Computed values

MgGeO₂(OH)₂ in No. 8; HSE06+D3; total spin moment: 0.00 μB/formula unit
vacancy-ordered double perovskite Cs₂PdBr₆ in No. 225; r2SCAN; total spin moment: 0.00 μB/formula unit